Simulation summary

Q: What does DFT-r2SCAN give for HfRhPdSn (space group F4̄3m)?
A: The cell volume is 275.7 Å³ and the number of atoms in the cell is 16.